Calculated properties

At the r2SCAN meta-GGA level, monoclinic sodium hexatitanate (C2/m, no. 12) shows a mean Bader charge (Na) of 0.91 e, a mean Bader charge (Ti) of 2.33 e and a mean Bader charge (O) of -1.21 e.
At the r2SCAN meta-GGA level, trigonal Sn7CuTi10 (P-31m, no. 162) shows a mean Bader charge (Ti) of 1.07 e, a mean Bader charge (Cu) of -0.96 e and a mean Bader charge (Sn) of -1.39 e.